DFT results

BaRh4Ge4 (I4/m) (no spin) was studied in r2SCAN, where its mass density equals 7.50 g cm⁻³, its E_coh equals 4.88 eV/atom and its density of states at the Fermi energy equals 0.318 per eV per atom. LiBaSb (P6₃/mmc) was studied in r²SCAN+rVV10, where its mass density equals 4.66 g cm⁻³, its energy relative to competing phases equals -69 meV/atom and its E_coh equals 3.36 eV/atom.